Computed values

PET-OMat-S (machine-learned potential) gives Au2NiIn in I4/mmm a unit cell volume (8 atoms) of 135.3 Å³.
MACE-MPA-0 (machine-learned potential) gives MoGeAs in P4/nmm, No. 129 a cell volume V (6 atoms) of 99.58 Å³.
LDA predicts that In4AsP3 in P-43m has a conventional cell volume of 204.5 Å³ and a number of formula units Z of 1.
SevenNet-0 (machine-learned potential) gives TiVSi4 in Amm2, No. 38 a unit-cell volume of 162.7 Å³ and a number of atoms in the cell of 12.
r2SCAN predicts that magnesium sulphide (MgS) in P6_3/m, No. 176 has a unit cell volume (12 atoms) of 294.4 Å³.
PET-OMat-S (machine-learned potential) gives LaOs4As12 in Im-3 a cell volume V of 645.3 Å³ and a number of atoms in the cell of 34.
LDA predicts that RuOsAl2 in P4/mmm, No. 123 has a unit cell volume (4 atoms) of 52.15 Å³.
r2SCAN gives TmMn2Sn2 in I4/mmm, No. 139 (remark: doubtful) a cell volume (Z = 2) of 230.0 Å³.
SevenNet-0 (machine-learned potential) gives Co5Ni3Ge5Si3 in Pm, No. 6 a volume of the unit cell (Z = 1) of 203.6 Å³.
r2SCAN predicts that MgHg3S3Se in R3m has a volume of the conventional unit cell (hexagonal axes) of 624.1 Å³, a number of formula units Z of 3 and a volume per atom of 26.00 Å³.
vdW-DF-cx predicts that CaAgAs in F-43m, No. 216 has a cell volume V of 273.5 Å³ and a number of formula units Z of 4.
HSE06 predicts that Y9Al5S21 in R3, No. 146 has a conventional cell volume (hexagonal axes) of 4389 Å³ and a number of formula units Z of 6.
r2SCAN gives Pt2Ni3Cu in P4/mmm (remark: doubtful) a unit cell volume (6 atoms) of 74.42 Å³ and a volume per atom of 12.40 Å³.
r2SCAN gives GdBeAlO4 in Pnma, No. 62 a unit cell volume (28 atoms) of 275.5 Å³.
Stillinger-Weber (force field) predicts that ordered Cd0.5Zn0.5Se in P-4m2, No. 115 has a unit-cell volume (4 atoms) of 100.4 Å³.
r2SCAN gives Ta2IrAl3 in R-3m, No. 166 a volume of the unit cell (hexagonal axes) of 275.0 Å³ and a number of atoms in the cell of 18.